Simulation summary

## HfIrCoIn [Imm2]
PBEsol+DMFT results
electronic heat capacity coefficient γ: 24.728 mJ/(mol K²)

## Ti6AlSnC2 [Fm-3m]
PBEsol+DMFT results
electronic heat capacity coefficient γ: 19.03 mJ/(mol K²)

## Mn$_3$Fe$_4$Co$_2$Ni [Pmmm]
PBEsol+DMFT results
electronic heat capacity coefficient γ: 79.88 mJ/(mol K²)

## Sc$_2$TiNi$_3$ [P6$_3$/mmc]
PBEsol+DMFT results
electronic heat capacity coefficient γ: 12.072 mJ/(mol K²)